With r²SCAN, we obtain for tetragonal In2BeTe4 in I-4 a total spin moment of 0.00 μB/formula unit. Calculations on orthorhombic GaTa4C2 in Cmcm with r²SCAN yield a magnetic moment of 0.00 μB/formula unit. Calculations on AuGaTe2 in Ibam with r2SCAN+rVV10 yield a net moment m per formula unit of 0.00 μB. With r²SCAN, we obtain for hexagonal Re3Hf3Si2C in P-62m a net magnetic moment of 0.00 μB/formula unit.